Formula	Symmetry	Theory	Result
ordered Al0.2Sc0.8N	I4/m	DFT (PBEsol)	cell volume 212.9 Å³; number of atoms in the cell 20; volume per atom 10.65 Å³
FeCo4Pd	P2/m	PET-OMat-S (machine-learned potential)	cell volume 71.33 Å³; number of formula units Z 1
Ba5V5O14	P-3m1	PET-OMat-S (machine-learned potential)	cell volume (24 atoms) 365.0 Å³
La2CrO6	C2/c	DFT (PBEsol)	cell volume (36 atoms) 500.1 Å³
Cu3IrIn8	Pm-3m	HSE06 hybrid DFT	cell volume 255.8 Å³; number of formula units Z 1
Hf2As	Pnnm	r2SCAN meta-GGA	cell volume (Z = 12) 703.4 Å³
KLi4CuO2Se	P4/mmm	DFT (PBEsol)	cell volume (9 atoms) 147.2 Å³
Ag4SiGeSe2Te4	Cm	r2SCAN meta-GGA	cell volume 692.7 Å³; number of formula units Z 2
BeCd3Te3Se	R3m	r2SCAN-L	cell volume (hexagonal axes) 726.0 Å³; number of atoms in the cell 24
MgTa2O6	I4_1/amd	HSE06 hybrid DFT	cell volume 460.8 Å³; number of formula units Z 4
BaAuGeTe3	P21/m	r2SCAN+rVV10	cell volume 372.7 Å³; number of formula units Z 2; volume per atom 31.06 Å³
CdCo3Ge2	P6/mmm	r2SCAN meta-GGA	cell volume (6 atoms) 88.11 Å³